Computed values

r²SCAN run on rhombohedral Ca5In2 in No. 166 finished: reflectance (450 nm) = 46 %, reflectance (550 nm) = 51 %, reflectance (633 nm) = 56 %, reflectance (650 nm) = 56 %
r²SCAN+rVV10 run on P-6m2 MoP(0001) on I4122 CdAs2(110) finished: shortest distance across = 2.50 Å, interface dipole = -0.08 eV
r²SCAN run on orthorhombic La2Cu5Ge3 in No. 72 finished: permittivity at 633 nm (ε1) = -2.0, permittivity at 633 nm (ε2) = 11
LDA run on rhombohedral Mg2LaNbO6 in No. 146 finished: volume = 11.5 Å³ per atom
r²SCAN run on monoclinic Ba2BiIr3O12 (20-1) in No. 12, a half layer of Bi termination above Ba finished: work function = 4.11 eV
PBEsol run on tetragonal Mn5FeAu2N2 in No. 139 finished: density of states within about 0.2 eV of the Fermi level = 0.865 states/eV per atom, spin polarisation near the Fermi level = -13.83 %, largest spin moment on one atom = 3.079 μB
at 0 K, r²SCAN+rVV10 run on monoclinic Na4SnO3 in No. 9 finished: largest clamped Pockels coefficient r = 4.28 pm/V, largest clamped n³r = 26.9 pm/V, clamped n³r over the permittivity along the field in the best direction = 3.66 pm/V
sX-LDA run on tetragonal AgAl3Bi2Se2 in No. 115, at p = 3 GPa finished: calculated smallest direct gap = 0.193 eV
r²SCAN with HSE06 band edges run on trigonal BaTa2O6 in No. 162, Mo_Ta defect (remark: further charges may be stable) finished: transition level above valence band (+1/0) = 3.12 eV, transition level below conduction band (+1/0) = 2.81 eV, transition level above valence band (0/-1) = 4.31 eV, transition level below conduction band (0/-1) = 1.62 eV, transition level above valence band (-1/-2) = 4.77 eV, transition level below conduction band (-1/-2) = 1.16 eV
r²SCAN+rVV10 shifted to the HSE06 gap run on monoclinic Tl4BiCl7 in No. 12 finished: refractive index at 589 nm (at 19° from c) = 2.17, refractive index at 589 nm (at 33° from a) = 2.25, refractive index at 589 nm (along b) = 2.36
r²SCAN run on hexagonal CaNiAs in No. 194 finished: mean Bader charge (Ca) = 1.42 e, mean Bader charge (Ni) = -0.34 e, mean Bader charge (As) = -1.08 e
r²SCAN run on YAg2Ge2 in I4/mmm finished: permittivity at 633 nm (ε1) = -0.88, permittivity at 633 nm (ε2) = 14
PET-OMAD-S (machine-learned potential) run on rhombohedral Ca3Al2S6 in No. 146 finished: shear modulus (Hill average) = 12.71 GPa, Young's modulus (Hill average) = 32.56 GPa, elastic constant C11 = 43.28 GPa, elastic constant C12 = 18.07 GPa, elastic constant C13 = 10.99 GPa, elastic constant C33 = 57.12 GPa
r²SCAN+rVV10 run on KMnSbSe3 in P21/m finished: sizes of spin moments (with spin-orbit coupling, Mn) = 4.13 μB
r²SCAN+rVV10 run on monoclinic GaPSe2S2 in No. 5 finished: calculated band gap = 1.99 eV
r²SCAN run on rhombohedral Ba2Pb(AsO4)2 in No. 166 finished: electron density of states mass = 2.4 m_e, effective density of conduction states at 300 K = 9.2e+19 per cm³, distance to the next conduction band = 1.03 eV, hole mass = 3.1 m_e, hole density of states mass = 10 m_e, effective density of valence states at 300 K = 8.4e+20 per cm³